Q: What does r2SCAN+rVV10 give for K2CuGaP2 (Pnma)?
A: The density ρ is 3.26 g/cm3, the energy relative to competing phases is -3 meV atom⁻¹ and the cohesion energy is 3.19 eV per atom.

Task: estimate the GGA-PBE result for monoclinic LaBiB2O6 (#11).
Answer: density ρ 6.20 g/cm3, energy relative to competing phases 26 meV atom⁻¹ and cohesion energy 6.24 eV per atom

Q: What does r²SCAN give for B2 LaMg (Pm-3m)?
A: The density ρ is 4.30 g/cm3, the energy relative to competing phases is -8 meV atom⁻¹ and the cohesion energy is 2.95 eV per atom.

Q: What does r²SCAN give for CsAlF4 (P4/mmm)?
A: The density ρ is 4.36 g/cm3, the energy relative to competing phases is 10 meV atom⁻¹ and the cohesion energy is 4.93 eV per atom.

Q: What does GGA-PBE give for monoclinic praseodymium diphosphide (#14)?
A: The density ρ is 5.08 g/cm3, the energy relative to competing phases is 6 meV atom⁻¹ and the total density of states (TDOS) at E_F is 0.07 per eV per atom.

Task: estimate the r2SCAN+rVV10 result for rhombohedral ScCoLi2O4 (#166).
Answer: density ρ 4.24 g/cm3, energy relative to competing phases 78 meV atom⁻¹ and cohesion energy 5.45 eV per atom

Task: estimate the r²SCAN result for NaBaFeF5 (I4/mmm).
Answer: density ρ 4.54 g/cm3, energy relative to competing phases 111 meV atom⁻¹ and cohesion energy 4.63 eV per atom

Q: What does r²SCAN give for monoclinic YLiSe2 (#8)?
A: The density ρ is 4.51 g/cm3, the energy relative to competing phases is 16 meV atom⁻¹ and the cohesion energy is 4.63 eV per atom.

Q: What does r²SCAN give for RbTaF6 (R-3)?
A: The density ρ is 4.86 g/cm3, the energy relative to competing phases is -58 meV atom⁻¹ and the cohesion energy is 5.27 eV per atom.

Task: estimate the r2SCAN+rVV10 result for CaNi(CN)2 (P21/m).
Answer: density ρ 2.81 g/cm3, energy relative to competing phases 304 meV atom⁻¹ and cohesion energy 5.76 eV per atom

Task: estimate the r²SCAN result for orthorhombic Ir4U3Ge4 (#71).
Answer: density ρ 14.68 g/cm3, energy relative to competing phases 75 meV atom⁻¹, cohesion energy 6.13 eV per atom and total density of states (TDOS) at E_F 0.64 per eV per atom

Task: estimate the r²SCAN result for Ta2Rh6B (Fm-3m).
Answer: density ρ 13.32 g/cm3, energy relative to competing phases 1 meV atom⁻¹, cohesion energy 6.71 eV per atom and total density of states (TDOS) at E_F 0.53 per eV per atom

Q: What does r²SCAN give for monoclinic Ta2Na2O5F2 (#4)?
A: The density ρ is 6.26 g/cm3, the energy relative to competing phases is 7 meV atom⁻¹ and the cohesion energy is 6.16 eV per atom.
Measurements on Ta2Na2O5F2 (β, C2/m) find a density of 6.02 g/cm³ (direct density measurement).

Q: What does r2SCAN+rVV10 give for fergusonite lutetium orthoniobate?
A: The density ρ is 7.83 g/cm3, the energy relative to competing phases is -111 meV atom⁻¹ and the cohesion energy is 7.28 eV per atom.

Task: estimate the r2SCAN+rVV10 result for rhombohedral CrAuS2 (#166).
Answer: density ρ 6.86 g/cm3, energy relative to competing phases -60 meV atom⁻¹ and cohesion energy 4.17 eV per atom

Task: estimate the r2SCAN+U result for tetragonal SnCrK2F6 (#139).
Answer: density ρ 3.49 g/cm3 and energy relative to competing phases 187 meV atom⁻¹

Task: estimate the r²SCAN result for trigonal Fe2LaO6 (#162).
Answer: density ρ 5.34 g/cm3, energy relative to competing phases -32 meV atom⁻¹ and cohesion energy 5.42 eV per atom

Q: What does r²SCAN give for rhombohedral silver(I) tricyanomethanide (#167)?
A: The density ρ is 3.04 g/cm3, the energy relative to competing phases is 530 meV atom⁻¹ and the cohesion energy is 5.44 eV per atom.

Q: What does r²SCAN give for AlB2-type yttrium diboride?
A: The density ρ is 5.04 g/cm3, the energy relative to competing phases is -5 meV atom⁻¹, the cohesion energy is 6.13 eV per atom and the total density of states (TDOS) at E_F is 0.28 per eV per atom.
In the lab, it shows a density of 5.05 g/cm³ (AlB2 type, calculated from the unit cell).

Task: estimate the r²SCAN result for tetragonal Ru3TiZr2Sb3 (#119).
Answer: density ρ 8.14 g/cm3, cohesion energy 5.35 eV per atom and total density of states (TDOS) at E_F 1.13 per eV per atom

Task: estimate the r²SCAN result for tetragonal manganese silicon nitride (#92).
Answer: density ρ 4.19 g/cm3, energy relative to competing phases 44 meV atom⁻¹ and cohesion energy 5.37 eV per atom
In experiments on MnSiN2 (β-NaFeO2 type, Pna21), the density is 4.22 g/cm³ (directly measured, not X-ray).

Q: What does GGA-PBE give for PtBe (P213)?
A: The density ρ is 14.12 g/cm3, the energy relative to competing phases is 107 meV atom⁻¹, the cohesion energy is 5.26 eV per atom and the total density of states (TDOS) at E_F is 0.31 per eV per atom.

Task: estimate the r²SCAN result for monoclinic RuGaSrO5 (#15).
Answer: density ρ 5.44 g/cm3 and cohesion energy 5.15 eV per atom

Q: What does r2SCAN+rVV10 give for rhombohedral VMn3O3F3 (#146)?
A: The density ρ is 4.57 g/cm3, the energy relative to competing phases is 86 meV atom⁻¹ and the cohesion energy is 5.14 eV per atom.